DFT results

According to r2SCAN meta-GGA, LiLuTe2 (P-3m1) has a conventional cell volume of 111.0 Å³ and a number of formula units Z of 1.
According to HSE06 hybrid DFT, MgPa2O6 (Immm) has a unit-cell volume of 219.1 Å³ and a number of atoms in the cell of 18.
According to r2SCAN meta-GGA, BaAlInO4 (P63) has a unit cell volume (14 atoms) of 235.9 Å³ and a volume per atom of 16.85 Å³.
At the DFT (PBEsol) level, CrIrCo2 (Cmcm) shows a volume of the conventional unit cell of 179.8 Å³ and a number of atoms in the cell of 16.
According to DFT (PBEsol), SrMg2N2 (P-3m1) has a unit cell volume (Z = 1) of 71.13 Å³ and a volume per atom of 14.23 Å³.
At the r2SCAN meta-GGA level, Hf2Pt9Sb (P4/mmm) shows a volume of the conventional unit cell (12 atoms) of 195.6 Å³.
According to HSE06 hybrid DFT, VRuCo2 (P4/mmm) has a cell volume V (4 atoms) of 45.34 Å³.
According to MACE-MPA-0+D3(BJ) (machine-learned potential), In5GaP6 (Pm) has a volume of the unit cell of 299.9 Å³ and a number of formula units Z of 1.
According to r2SCAN meta-GGA, NbAgZn6 (P4/mmm) has a cell volume of 119.0 Å³ and a number of formula units Z of 1.
According to r²SCAN+rVV10, Zr2NiSi (P21/m) has a unit cell volume of 138.8 Å³, a number of atoms in the cell of 8 and a volume per atom of 17.34 Å³.
At the r2SCAN meta-GGA level, Y5P4S (Immm) shows a unit cell volume (20 atoms) of 451.5 Å³.
At the DFT (PBEsol) level, NbAg (P63/mmc) shows a volume of the conventional unit cell of 78.64 Å³ and a number of formula units Z of 2.